[r²SCAN] Ti2WAl5 [Pmm2]: unit cell volume (Z = 1) = 124.2 Å³, volume per atom = 15.52 Å³
[r²SCAN] InHfRh2 [I4/mmm]: unit cell volume = 133.0 Å³, number of formula units Z = 2